According to HSE, hexagonal Gd₃MnGaS₇ [P6₃, #173] has a high-frequency dielectric constant ε_∞ of 6.55, an optical index n of 2.56, a n_max − n_min of 0.040, a sub-gap reflectivity R of 0.192 and an α_el of 39.5 Å³ per formula unit.
At the r2SCAN and PBEsol+U level, orthorhombic MgInCrS₄ [Imma, #74] shows a high-frequency dielectric constant ε_∞ of 7.22, an ionic part of the relative permittivity of 4.42, an optical index n of 2.69, a n_max − n_min of 0.148, a sub-gap reflectivity R of 0.209 and an α_el of 23.3 Å³ per formula unit.
According to r2SCAN and r2SCAN+rVV10, wurtz-kesterite Ag₂CdSnS₄ has a high-frequency dielectric constant ε_∞ of 6.60, an ionic part of the relative permittivity of 2.70, an optical index n of 2.57, a n_max − n_min of 0.041, a sub-gap reflectivity R of 0.193 and an α_el of 30.1 Å³ per formula unit.
At the HSE level, triclinic BaAgW₂O₈ [P1̄, #2] shows a high-frequency dielectric constant ε_∞ of 4.62, an optical index n of 2.15, a n_max − n_min of 0.635, a sub-gap reflectivity R of 0.133 and an α_el of 23.9 Å³ per formula unit.
At the r²SCAN level, anti-Ruddlesden–Popper Ca₄Bi₂O shows a high-frequency dielectric constant ε_∞ of 8.69.
At the HSE level, thortveitite-type indium germanate [C2/m, #12] shows a high-frequency dielectric constant ε_∞ of 3.38, a minimum optical phonon frequency at q = 0 of 44 cm^-1 and a highest optical phonon frequency for q → 0 including the nonanalytic term of 1074 cm^-1.
According to HSE, tetragonal NaMg₄(AsO₄)₃ [I4̄2d, #122] has a high-frequency dielectric constant ε_∞ of 2.84, an optical index n of 1.69, a n_max − n_min of 0.040, a sub-gap reflectivity R of 0.065 and an α_el of 20.2 Å³ per formula unit.
According to PBEsol+U, on the structure from r2SCAN, Gd4Mo4O11 [Pbam] has a high-frequency dielectric constant ε_∞ of 8.56.
According to r²SCAN, tetragonal Nb₂Co₂GaSb [I4̄2d, #122] has a high-frequency dielectric constant ε_∞ of 21.7, an ionic part of the relative permittivity of 12.0, an optical index n of 4.66, a n_max − n_min of 0.005, a sub-gap reflectivity R of 0.418 and an α_el of 20.5 Å³ per formula unit.
According to HSE, Rb3Sc(OH)6 [R-3c] has a high-frequency dielectric constant ε_∞ of 2.41, an optical index n of 1.55, a n_max − n_min of 0.018, a sub-gap reflectivity R of 0.047 and an α_el of 16.3 Å³ per formula unit.
According to r2SCAN and r2SCAN+rVV10, As2Se5 [Fdd2] has a high-frequency dielectric constant ε_∞ of 6.38, an ionic part of the relative permittivity of 0.89, an optical index n of 2.53, a n_max − n_min of 0.196, a sub-gap reflectivity R of 0.187 and an α_el of 32.8 Å³ per formula unit. Experiment gives As2Se5 (amorphous, glass) a refractive index of 2.653 (at 5000 nm).
At the HSE level, SrFe(PO4)F2 [P21/c] shows a high-frequency dielectric constant ε_∞ of 2.97, an optical index n of 1.72, a n_max − n_min of 0.112, a sub-gap reflectivity R of 0.071 and an α_el of 10.4 Å³ per formula unit.
According to HSE, rhombohedral AgFe₃(SO₄)₂(OH)₆ [R3̄m, #166] has a high-frequency dielectric constant ε_∞ of 3.29, an optical index n of 1.81, a n_max − n_min of 0.074, a sub-gap reflectivity R of 0.084 and an α_el of 26.7 Å³ per formula unit. Experiment gives it a refractive index of 1.8895 (argentojarosite, at 589 nm).
According to r2SCAN+U and HSE06, BiFe2InO6 [R3] has a high-frequency dielectric constant ε_∞ of 5.89, an ionic part of the relative permittivity of 21.5, an optical index n of 2.43, a n_max − n_min of 0.135, a sub-gap reflectivity R of 0.173 and an α_el of 17.6 Å³ per formula unit.
According to HSE, monoclinic Ba₂V₂Te₂O₁₁ [P2₁/m, #11] has a high-frequency dielectric constant ε_∞ of 3.59, an optical index n of 1.89, a n_max − n_min of 0.131, a sub-gap reflectivity R of 0.095 and an α_el of 30.7 Å³ per formula unit.
According to HSE, CaBe2As2 [P-3m1] has a high-frequency dielectric constant ε_∞ of 8.84, an optical index n of 2.97, a n_max − n_min of 0.085, a sub-gap reflectivity R of 0.247 and an α_el of 15.2 Å³ per formula unit.